DFT results

compound  theory  work per unit area to separate the interface into two free surfaces [J/m²]  shortest nearest-neighbour distance across the interface [Å]  work function difference (Pt minus NbPd3) [eV]
Pt(100) deposited on NbPd3(001), fit 2  r2SCAN+rVV10  6.79  2.72  1.01